According to r²SCAN, monoclinic Ga7Ge2 (C2/m, No. 12) has a volume of the unit cell of 2943 Å³, a number of formula units Z of 16 and a volume per atom of 20.44 Å³. At the r²SCAN level, monoclinic Sn2Al2CuP5 (C2, No. 5) shows a volume of the unit cell of 869.2 Å³, a number of atoms in the cell of 40 and a volume per atom of 21.73 Å³. At the r²SCAN level, tetragonal ZnPr2Sb4 (P-4m2, No. 115) shows a volume of the unit cell of 197.5 Å³ and a number of formula units Z of 1. According to HSE, orthorhombic AlIn4P3Sb2 (Imm2, No. 44) has a volume of the unit cell of 558.3 Å³ and a number of formula units Z of 2.